CsCl-type thorium monoselenide (element: Th) was studied in PBEsol, harmonic, where its DFT-PBEsol per-axis ⟨u²⟩^(1/2) of Th at T = 298 K equals 0.065 Å.